r²SCAN+U gives FrCrF4 [P-62m] an enthalpy of formation of -3.09 eV/atom.
WC predicts that PtRh5 [Cmmm, no. 65] (remark: doubtful: it includes the strain energy of another functional's geometry) has an enthalpy of formation of -0.01 eV/atom.
r²SCAN+rVV10 predicts that C12H8CuN4S2 [C2/c, no. 15] has a magnetization of 0.038 T.
r²SCAN+rVV10 predicts that RuPdBr6 [C2/m, no. 12] has an avg. Bader vol. (Pd) of 17.7 Å³, an avg. Bader vol. (Ru) of 14.2 Å³ and an avg. Bader vol. (Br) of 31.0 Å³.
SevenNet-l3i5 (machine-learned potential) gives ordered Rb0.5Cs0.5HgAs [P-3m1, no. 164] a lowest Γ-point phonon frequency excluding acoustic modes (imaginary reported as negative) of 23.60 1/cm.
r²SCAN+rVV10 gives P-4m2 Si3Ge(112) [diamond structure (110)] on F-43m AlSb(110) a work of separation W_sep of 1.55 J/m2, a shortest film–substrate distance of 2.40 angstrom and an interface dipole of 0.675 eV.
r2SCAN predicts that HfOBr2 [Immm, no. 71] has a calculated band gap E_g of 2.59 eV.
r2SCAN predicts that La2Li2O2TeSe [P4mm, no. 99] has an energy above hull (E_hull) of 6 meV atom⁻¹, a crystal binding energy relative to isolated atoms of 5.28 eV/atom, a ρ_calc of 5.41 g cm⁻³ and a DFT+SOC formation energy of -2.594 eV/atom.
GFN1-xTB (tight binding) predicts that Al3Ga4As7 [C2, no. 5] (C2 ordered phase, 62% dissimilar pairs) has a θ_D from elastic constants of 294.6 K.
HSE06 gives Mg2ZrCu [I4/mmm] (remark: doubtful: it includes the strain energy of another functional's geometry) an enthalpy of formation of -0.08 eV/atom.
r2SCAN gives Li2Mo6N9H [P3m1] a ρ_calc of 6.93 g cm⁻³, a crystal binding energy relative to isolated atoms of 5.23 eV/atom and a density of states at the Fermi level of 0.22 per eV per atom.
r²SCAN+rVV10 and r²SCAN gives AuInS2 [Ibam] an electron Fröhlich coupling constant of 0.512, an electron polaron stabilization energy of 15 meV, an electron-polaron mass m_pol of 0.40 m0, an α_h of 0.634, a binding energy of the hole polaron of 18 meV and a polaron mass for holes of 0.56 m0.
r²SCAN with HSE06 band edges predicts that Sn on the Te site (Sn_Te) in SnTe3O8 [Ia-3, no. 206] (in the growth regime where the defect forms most readily) (remark: further charges may be stable) has a defect formation enthalpy with the Fermi energy at midgap of 2.64 eV.
the study of a defect (r²SCAN, against HSE06's band edges) predicts that a F interstitial (F_i) in WCa2O5 [P2_1/c, no. 14] has an E_form (mid-gap Fermi level, growth conditions favoring the defect) of 1.40 eV and a mid-gap formation enthalpy ΔH_f of the F interstitial (Δμ_F = 0 relative to the element) of -2.16 eV.
r²SCAN+SOC gives conduction electrons in GaZnAgSe3 [Cm, no. 8] (remark: The undoped crystal's own electrons and holes change the coefficient by 10 μV/K or more up to 10¹⁸ per cm³ at 900 K, and the second set's often at heavier doping and lower temperature too. Those values hang on the gap, and on giving electrons and holes the same relaxation time. r2SCAN usually makes a gap too narrow. HSE06 gives these bands a gap of 1.14 eV) a peak thermoelectric power factor per relaxation time at 300 K of 1.3 ×10¹⁰ W/(m K² s), a peak thermoelectric power factor per relaxation time at 600 K of 3.5 ×10¹⁰ W/(m K² s) and a peak thermoelectric power factor per relaxation time at 900 K of 7.0 ×10¹⁰ W/(m K² s).
r²SCAN+SOC gives Nb6CoRu [Pm-3] a Co orbital moment for magnetization along the a axis of 0.089 μB.